Computed values

ordered TiSb0.5P0.5 in P63/mmc by DFT-r2SCAN → N(EF) including spin-orbit coupling 0.34 per eV per atom
Ba4PdCu3 in Pmm2 by DFT-r2SCAN → colour parameter L* 74, CIELAB a* 3, CIELAB yellow-blue coordinate b* 4, colour coordinate C* (CIELAB) 5
Ba2CaAu4Ge3 in P-4m2 by DFT-r2SCAN → N(EF) including spin-orbit coupling 0.42 per eV per atom
SrCrO4 in I41/a, N on O's site by r2SCAN with HSE06 band edges (remark: further charges may be stable) → ZPL energy for hole capture by the -1 charge state 2.17 eV, Franck–Condon relaxation energy on hole trapping by the -1 charge state 0.95 eV, average phonon energy for hole capture in charge state -1 57 meV, lower bound on the Huang–Rhys factor S for hole capture in charge state -1 16.8, classical energy barrier for hole capture by multiphonon emission at charge -1 0.39 eV, luminescence band maximum for radiative capture of a hole by the defect with charge -1 1.22 eV
YSn2 in Cmcm by PBEsol + SOC → EPC constant λ 0.41, percentage of the electron-phonon coupling constant λ from the three lowest branches 23 %, superconducting Tc 0.28 K, anisotropic Tc 0.31 K, McMillan Tc 0.32 K, Tc^AD 0.33 K
Mg2Ag3Ga8 in C2/m by DFT-r2SCAN → colour parameter L* 89, CIELAB a* 0.00, CIELAB yellow-blue coordinate b* 0.00, colour coordinate C* (CIELAB) 0.00
Tl2Se in P-3m1 by r2SCAN+rVV10 → B0 23 GPa
Rb2NaAsBr6 in P21/c by r2SCAN+rVV10 → E_f -1.4 eV per atom
La2STe2 in Cmc21, Bi_Te defect (10-fold site), site fraction 1/12 by r2SCAN+D3(BJ)-ATM → net spin magnetization integrated over the cell 1 μB, maximum site-projected spin moment 0.427 μB
SmScO3 in Pnma by DFT-r2SCAN → Frohlich constant for electrons 4.12, binding energy of the electron polaron 311 meV, Fröhlich electron-phonon coupling parameter for holes 3.47, hole polaron binding energy 261 meV, averaged LO-phonon energy ELO 71 meV
Na3Ca2NbSe6 in C2/m by r2SCAN+rVV10 → me* (2° from [100]) 0.96 m_0, effective electron mass in the b direction 1.0 m_0, electron mass 2° off the ab-plane normal 1.6 m_0
HoSCl in Pmmn by r2SCAN+rVV10 shifted to the HSE06 gap → refractive index n along [100] at λ = 589 nm 2.16, refractive index along the b axis at 589 nm 2.28, refractive index along the c axis at 589 nm 2.06
TaCoNiPt in Pmmm by DFT-r2SCAN → plasma frequency ωp 2.76 eV, √⟨v_F²⟩ 4.59 ×10⁵ m/s, ρ·λ 34.5 ×10⁻¹⁶ Ω m², lowest free-carrier plasma energy 2.55 eV, maximum Drude plasma frequency 3.01 eV, ρ0λ along the best axis 30.5 ×10⁻¹⁶ Ω m²
Sc3MgNi in P21/m by DFT-r2SCAN → magnesium electric field gradient (Vzz) 0.30 ×10²¹ V/m², Mg-site field-gradient asymmetry parameter 0.08, unsigned quadrupole coupling constant (QCC) of Mg 1.45 MHz, highest Mg NQR frequency 0.434 MHz, nickel electric field gradient (Vzz) -9.22 ×10²¹ V/m², Ni-site field-gradient asymmetry parameter 0.45
FePt2 in I4/mmm by DFT-r2SCAN → volumetric mass density 17.18 g/cm³, decomposition energy (negative if stable) 4 meV atom⁻¹, crystal binding energy relative to isolated atoms 5.63 eV per atom, total density of states (TDOS) at EF 0.57 per eV per atom
Pa-3 CuS2(110) on Fm-3m K2Te(110) by r2SCAN+rVV10 → shortest interfacial contact distance 2.65 Å, interface dipole (ID) 1.70 eV
purple bronze TlMo6O17 (10-11), top layer O, then O (out of 4 O), Mo, 3 O (out of 4 O), Mo, 2 O and Mo by DFT-r2SCAN → work function Φ 5.7 eV
ordered Na1.5Li0.5BeF4 in C2/c by DFT-PBEsol → magnetization M 0.0 μ_B/atom
Ta4Ru in I4/m by DFT-r2SCAN → unsigned quadrupole coupling constant (QCC) of Ru 63.3 MHz, highest Ru NQR frequency 19.0 MHz
Hf2Sn, film with its surfaces parallel to the (001) planes, approximately 14 Å thick, with Nb on the outermost Hf sites by DFT-r2SCAN → work function Φ 3.5 eV
BaAuGe2 in Cmcm by DFT-r2SCAN → V/N 25 A^3/atom
ScInS2 in P63/mmc, biaxially strained by -0.5% in the (10-10) plane by DFT-HSE06 → calculated E_gap 0.9 eV
C12H8Ag2N8O6 in C2/c by r2SCAN+rVV10 shifted to the HSE06 gap → static refractive index n(0) 1.96, electronic contribution to the dielectric constant 3.83, index of refraction n for 589 nm light 2.10, long-wavelength Δn 0.536, birefringence value (Δn) at λ = 589 nm 0.639, direct absorption onset at α = 1 μm⁻¹ 2.45 eV
Ca2CrN3 in C2/c by DFT-r2SCAN → 11 component of the elastic stiffness tensor in Voigt notation 160 GPa, 12 component of the elastic stiffness tensor in Voigt notation 45.2 GPa, 13 component of the elastic stiffness tensor in Voigt notation 70.3 GPa, 22 component of the elastic stiffness tensor in Voigt notation 208 GPa, 23 component of the elastic stiffness tensor in Voigt notation 52.1 GPa, 33 component of the elastic stiffness tensor in Voigt notation 212 GPa
Ba2Pd4ZnSn3 in P-4m2 by DFT-r2SCAN → plasma frequency ωp 4.04 eV, √⟨v_F²⟩ 5.26 ×10⁵ m/s, ρ·λ 16.8 ×10⁻¹⁶ Ω m², lowest free-carrier plasma energy 3.08 eV, maximum Drude plasma frequency 4.44 eV, ρ0λ along the best axis 13.6 ×10⁻¹⁶ Ω m²
RbGaI2 in R-3m by DFT-HSE06 → calculated min. direct gap 3.56 eV, calculated band gap with SOC 3.34 eV, calculated SOC-corrected minimum direct gap 3.44 eV
MnAu3 in P4/mmm by DFT-r2SCAN → calculated band gap with SOC 0.00 eV
ordered Cd0.75Hg0.25O (110) in Pmn21, thickness t = 9.6 Å by r2SCAN+D3(BJ)-ATM → surface ionization potential 6.1 eV
Mg2Ag8Ga in C2/m by DFT-r2SCAN → magnesium electric field gradient (Vzz) 0.19 ×10²¹ V/m², Mg-site field-gradient asymmetry parameter 0.10, unsigned quadrupole coupling constant (QCC) of Mg 0.911 MHz, highest Mg NQR frequency 0.273 MHz, gallium electric field gradient (Vzz) 0.95 ×10²¹ V/m², Ga-site field-gradient asymmetry parameter 0.62
CaLaNS in R3m by DFT-r2SCAN (remark: without LO-TO splitting) → ω_max(Γ) 399 cm-1
TlMn2Br6 in P-31m by DFT-HSE06 → calculated E_gap 0.6 eV
scheelite LiGdF4 by DFT (LDA) → V/N 12 A^3/atom